Simulation summary

LDA run on AgInRuH6 (P312) finished: cell volume = 85.60 Å³, number of atoms in the cell = 9
Tersoff (force field) run on Si (C2/m) finished: cell volume V = 335.8 Å³, number of atoms in the cell = 16
r2SCAN run on Eu₃Rh₂B₂N₃ (I4/mmm) finished: cell volume V (20 atoms) = 281.6 Å³
PET-OMAD-S (machine-learned potential) run on ZnScAlTe₄ (I-4) finished: unit cell volume (14 atoms) = 447.7 Å³
r2SCAN run on TlGeClF₆ (P1) finished: cell volume = 131.9 Å³, number of formula units Z = 1
GFN1-xTB (tight binding) run on HfZr₃S₈ (P-42m) finished: cell volume V = 252.3 Å³, number of formula units Z = 1, volume per atom = 21.03 Å³
r2SCAN+rVV10 run on Ta₂Ir₂InSb (P-4m2) finished: cell volume (Z = 1) = 117.8 Å³
PBE+D3 run on Li2H2SO5 (P21) finished: volume of the unit cell (Z = 2) = 201.7 Å³
PET-OMat-S (machine-learned potential) run on Sr₂BeP₂ (Cmc2₁) finished: volume of the unit cell = 496.8 Å³, number of formula units Z = 4, volume per atom = 24.84 Å³
r2SCAN run on MgCdMo₂O₈ (P2) finished: cell volume V = 140.8 Å³, number of formula units Z = 1, volume per atom = 11.74 Å³
r2SCAN run on AlB2-type WB₂ finished: unit cell volume (3 atoms) = 26.26 Å³, volume per atom = 8.752 Å³
r2SCAN run on RhPdGe₂ (P2₁/c) finished: cell volume V = 498.9 Å³, number of atoms in the cell = 32
HSE06 run on RbCuC2 (P4/mmm) finished: unit cell volume = 102.6 Å³, number of atoms in the cell = 4, volume per atom = 25.64 Å³
HSE06 run on Mg₂NiHg (Fm-3m) finished: cell volume (Z = 4) = 271.2 Å³
r2SCAN+rVV10 run on PtTi₂Te₄ (P2₁/m) finished: unit cell volume = 700.6 Å³, number of atoms in the cell = 28, volume per atom = 25.02 Å³
vdW-DF3-opt2 run on PtSe2Br6 (P-1) finished: unit cell volume (Z = 1) = 273.5 Å³